First-principles data

crystal; symmetry; method; unscreened free-carrier plasma energy ħω_p [eV]; minimum unscreened plasma energy over polarizations [eV]; lowest volume plasmon energy Ep [eV]; LSPR quality factor −ε′/ε″ (λ = 633 nm); total solar absorptance of an opaque surface [%]; luminous transmittance T_lum for a 10 nm thin film [%]
Y4Cu3Ag; Pmmm; r2SCAN meta-GGA; 5.04; 4.93; 11.89; 0.55; 39; 51
ScAu2Zn2; I4/mmm; r2SCAN meta-GGA; 6.37; 5.02; 10.60; 0.64; 33; 32